First-principles data

Calculations on ZnAl2VO6 (C2/c) with r²SCAN+U yield a conventional cell volume (Z = 4) of 434.0 Å³.

With PBEsol, we obtain for MnPbO3 (R-3) a conventional cell volume (hexagonal axes, Z = 6) of 450.2 Å³ and a volume per atom of 15.01 Å³.

With PBE, we obtain for Sn5STe4 (I4/mmm) a volume of the conventional unit cell of 628.2 Å³ and a number of formula units Z of 2.

With r2SCAN, we obtain for FeMoO4 (I41/a) a cell volume V of 261.4 Å³, a number of atoms in the cell of 24 and a volume per atom of 10.89 Å³.

Calculations on SnCl4 (P2/c, No. 13) with vdW-DF-cx yield a volume of the conventional unit cell (10 atoms) of 269.2 Å³.

With PBEsol, we obtain for beta-cristobalite SiO2 (I-42d) a volume of the conventional unit cell (Z = 4) of 181.9 Å³.

Calculations on BaSnO3 (R-3c, No. 167) with PBEsol yield a unit-cell volume (hexagonal axes) of 420.2 Å³, a number of atoms in the cell of 30 and a volume per atom of 14.01 Å³.

Calculations on KGaSnSe4 (I222) with HSE06+D3 yield a unit cell volume (14 atoms) of 404.6 Å³ and a volume per atom of 28.90 Å³.

With r²SCAN+rVV10, we obtain for C14H10N2 (P21/c) a volume of the conventional unit cell of 461.8 Å³ and a number of formula units Z of 2.

With PET-OMAD-S (machine-learned potential), we obtain for In2BSb3 (P-3m1, No. 164) a volume of the conventional unit cell (Z = 1) of 139.4 Å³.

Calculations on Mg14NiVO16 (P4/mmm) with r²SCAN+U yield a cell volume (Z = 1) of 298.9 Å³.

Calculations on VIr5 (Cmmm) with PET-MAD-S 1.6 (machine-learned potential) yield a cell volume of 168.1 Å³, a number of formula units Z of 2 and a volume per atom of 14.01 Å³.

With HSE06, we obtain for Pd4Zn2AgSn (P4/mmm, No. 123) a unit cell volume (8 atoms) of 125.2 Å³.

Calculations on RuCo2NiPtAl5 (Amm2, No. 38) with r2SCAN yield a unit cell volume of 249.1 Å³, a number of atoms in the cell of 20 and a volume per atom of 12.45 Å³.

With LDA, we obtain for Cd2MgS3 (P63mc, No. 186) a cell volume V (12 atoms) of 285.3 Å³.

Calculations on perovskite KZnF3 (Pm-3m, No. 221) with r2SCAN yield a conventional cell volume (5 atoms) of 66.44 Å³ and a volume per atom of 13.29 Å³.

With r²SCAN+rVV10, we obtain for Sn2SiS4 (P21/c) a conventional cell volume (Z = 4) of 683.5 Å³ and a volume per atom of 24.41 Å³.

With PBEsol, we obtain for Al3As2Sb (I-4m2, No. 119) a cell volume V of 299.3 Å³ and a number of atoms in the cell of 12.

Calculations on Mn3Cu4As3 (Cmcm, No. 63) with r²SCAN+rVV10 yield a cell volume of 574.8 Å³ and a number of atoms in the cell of 40.

Calculations on Pd2CuAgBr12 (C2/m) with LDA yield a unit-cell volume of 788.6 Å³, a number of formula units Z of 2 and a volume per atom of 24.64 Å³.

With mBEEF, we obtain for Co4AgPd (P4/mmm, No. 123) a unit-cell volume (6 atoms) of 76.93 Å³.

Calculations on LaTeO4F (C2/m, No. 12) with SevenNet-0 (machine-learned potential) yield a unit cell volume of 533.2 Å³ and a number of atoms in the cell of 28.

With r2SCAN, we obtain for BaNd2ZnO5 (I4/mcm) a volume of the conventional unit cell (36 atoms) of 529.9 Å³.

With SCAN, we obtain for BaPt2Zn4 (I4/mmm, No. 139) a conventional cell volume of 237.9 Å³ and a number of formula units Z of 2.